[r²SCAN] Mn5Co8Ga3 in R-3m (remark: metallic, and in good metals electrons carry most of the heat): B/G = 1.68, longitudinal wave velocity = 6.07 km/s, transverse wave speed cT = 3.50 km/s, vm = 3.88 km/s, θD = 509 K, κ_min = 1.4 W/mK